Calculated properties

PBE+D3(BJ) predicts that LiInTe2 in P3m1 has a volume of the unit cell of 126.3 Å³ and a number of atoms in the cell of 4.
r2SCAN+SOC gives RuTaN$_{2}$ in P321 a volume of the unit cell (Z = 3) of 132.6 Å³ and a volume per atom of 11.05 Å³.